Al<sub>2</sub>AgNi<sub>3</sub> (#123) | PBEsol | cell volume (6 atoms) 73.72 Å³
Ba<sub>7</sub>As<sub>3</sub> (#186) | r2SCAN | unit cell volume 869.0 Å³ | number of formula units Z 2